Computed values

| formula | symmetry | method | remark | result |
|---|---|---|---|---|
| Nb-Si-Te-O glass (cation ratio Nb:Si:Te = 35:7:58) | - | r²SCAN+rVV10 | a learned potential made the glass | density d 4.98 g/cm3 |
| amorphous In38Ga35Sn27 oxide | - | r²SCAN+rVV10 | a learned potential made the glass | density d 6.32 g/cm3 |
| Sn-Zn-Si-O glass (cation ratio Sn:Zn:Si = 56:32:12) | - | r²SCAN+rVV10 | a learned potential made the glass | volumetric mass density 5.790 g/cm3; E 111.065 GPa; average cation coordination 5.173; avg. bond length 2.010 angstrom; per-atom formation energy -1.858 eV per atom |
| ZnGaAlTiN4 | Pc | r2SCAN | - | ρ_calc 4.83 g/cm3; E_compound − E_competing phases 25 meV atom⁻¹; cohesive energy E_c 5.05 eV per atom |